First-principles data

When a substitutional Sn impurity at the In site (SnIn) in InAlSb2 (R3m) (under the most favorable growth conditions for the defect) is calculated with r2SCAN+rVV10 with HSE06 band edges (remark: further charges may be stable), the formation energy at the VBM for charge state +1 is -0.23 eV, the formation energy at the VBM for charge state -1 is 2.01 eV and the formation energy at the VBM for charge state -2 is 3.88 eV.

When a neutral missing Co atom (VCo) (16-fold site) in HfCo5 (F-43m) (24-atom supercell, Co-rich conditions) is calculated with PBEsol, the defect formation energy is 2.02 eV.

When NaEuAsS4 (Ama2) is calculated with r²SCAN (remark: without LO-TO splitting), the highest optical phonon frequency at Γ is 410 1/cm.

We ran PET-MAD-S 1.6+D3(BJ) (machine-learned potential) on AlIn3Sb4 (P-43m) and found that its cell volume per atom is 33.0 Å³ per atom.

When Ba2LuCu3O6 (P4/mmm) is calculated with r²SCAN, the electron effective mass m* is 1.00 mₑ.

When spinel MgSc2Se4 (Fd-3m) is calculated with r²SCAN, the shear modulus of elasticity is 23.5 GPa, the elastic modulus (E) is 62.7 GPa, the Poisson's coefficient ν is 0.33, the volumetric mass density is 4.09 g/cm3, the bulk modulus −V(∂P/∂V) is 62.8 GPa and the Ranganathan–Ostoja-Starzewski anisotropy index is 0.77.

We ran r2SCAN+rVV10 on Sc4SnSbTe2 (P2/m) and found that its perceptual lightness L* is 69, its a* (CIELAB colour) is 0.00, its b* value is 2 and its C* is 2.

We ran HSE06 on NaAgZr2F11 (P-1) and found that its calculated smallest direct gap is 3.16 eV.

We ran r²SCAN on HfTaIr2 (P4/mmm) and found that its ħω_p is 6.07 eV, its RMS Fermi velocity is 6.00 ×10⁵ m/s, its ρλ is 8.58 ×10⁻¹⁶ Ω m², its plasma frequency along the direction where it is lowest is 5.34 eV, its ħω_p (max) is 6.41 eV and its ρλ product along the best axis is 7.71 ×10⁻¹⁶ Ω m².

We ran r²SCAN on SnGe (110) (F-43m) (SnGe termination above SnGe) and found that its surface formation energy is 0.85 J/m^2.

When a substitutional Cl impurity at the S site (ClS) in HfS2 (P63/mmc) (under the most favorable growth conditions for the defect) is calculated with r2SCAN+rVV10 with HSE06 band edges, the formation energy at the VBM for charge state +1 is -1.29 eV and the formation energy at the VBM for charge state 0 is 0.56 eV.

When CsV2O5 (P21/c) is calculated with r2SCAN+U, the compression modulus is 28 GPa.

When α-La2S3 is calculated with r2SCAN+rVV10, the average surface energy of the equilibrium crystal shape is 0.84 J/m^2, the fraction of the Wulff shape covered by the predominant {hkl} family is 30 %, the flatness of the equilibrium crystal shape is 1.16, the degree of elongation of the equilibrium particle shape is 1.31, the degree of sphericity of the equilibrium crystal habit is 0.93 and the E_form (5 nm NP) is -2.370 eV atom⁻¹.

When MgIn2Ga9 (P4/mmm) is calculated with r²SCAN, the hyperbolic bandwidth is 0.00 eV and the average interband dielectric loss factor ε″ over the 800–2500 nm band is 84.

We ran r2SCAN with HSE06 band edges on Zn on Li's site in Li3Zn2SbO6 (C2/m) (site 4g at 0 0.33 0, in the growth that favours it most) (remark: further charges may be stable) and found that its defect formation energy E^f for a mid-gap Fermi level is -0.01 eV.

When TiMn12 (P-4m2) is calculated with r²SCAN, the slope of ln(magnetic moment) vs. ln(volume) is 0.84 and the bulk modulus −V(∂P/∂V) is 67.6 GPa.

We ran r²SCAN on MnSbS2 (R-3m) and found that its avg. Bader charge (Mn) is 1.33 e, its avg. Bader charge (Sb) is 0.47 e and its avg. Bader charge (S) is -0.90 e.

When TaCrPt2 (P4/mmm) is calculated with r²SCAN, the nearest-neighbour Pt–Pt distance is 2.77 Å and the first-neighbor distance r(Ta–Cr) is 2.77 Å.

We ran r²SCAN on YCu6Ga6 (Immm) and found that its unscreened plasma energy of the conduction electrons is 5.61 eV, its lowest of the three principal unscreened plasma energies is 5.21 eV, its lowest plasmon energy is 14.85 eV, its localized surface plasmon resonance quality factor −ε1/ε2 at 633 nm is 0.11, its solar absorptance at zero transmittance is 35 % and its visible transmittance T_vis at a film thickness of 10 nm is 17 %.

We ran r²SCAN on CrB-type YSi (-1.5% [010] uniaxial strain) and found that its longest center-to-vertex distance in the Y coordination polyhedron is 3.113 Å and its mean lateral strain ε_lat is 0.210 %.

When a substitutional Se impurity at the P site (SeP) in MgP4 (P21/c) (4e site (0.25, 0.21, 0.75)) is calculated with HSE06, the E(+1/0) - E_VBM is 1.14 eV and the E_CBM - E(+1/0) is 0.06 eV.

We ran r2SCAN+U on Ca3CoRhO6 (C2/c) and found that its electron DOS effective mass is 5.9 mₑ, its effective density of states in the conduction band at 300 K is 3.6e+20 per cm³, its spacing of the two lowest conduction bands in the spin channel of the CBM is 0.01 eV, its effective mass (holes) is 5.9 mₑ, its effective hole mass for density of states calculations is 5.7 mₑ and its Nv at 300 K is 3.4e+20 per cm³.

When a missing O atom (VO) in ZnAl10O16 (R3m) (9b lattice site, (x, y, z) = (0.19, 0.81, 0.02), growth limit where this defect forms most easily) is calculated with r2SCAN with HSE06 band edges (remark: further charges may be stable), the formation energy at the VBM for charge state +2 is -4.07 eV, the formation energy at the VBM for charge state +1 is -1.03 eV and the formation energy at the VBM for charge state 0 is 2.38 eV.

We ran r²SCAN on La2AgAl7 (P4mm) and found that its stiffness matrix element C11 is 124 GPa, its stiffness matrix element C12 is 44.5 GPa, its stiffness matrix element C13 is 57.1 GPa, its stiffness matrix element C33 is 134 GPa, its stiffness matrix element C44 is 53.9 GPa and its stiffness matrix element C66 is 50.8 GPa.